{"formula": "Fm-3m Ag(111) on I-42d CuInTe2(110)", "xc": "r²SCAN+rVV10 with HSE06 band edges", "remark": "this method failed a lab check: a barrier's change between two metals on one substrate", "electron barrier height [eV]": 0.312, "hole barrier height [eV]": 0.519}
{"formula": "Pm-3m PrMg(110)/Cmce P(010) interface", "xc": "r²SCAN+rVV10 with HSE06 band edges", "remark": "this method failed a lab check: a barrier's change between two metals on one substrate; 4f levels left out", "electron barrier height [eV]": 0.26, "hole barrier height [eV]": 0.13}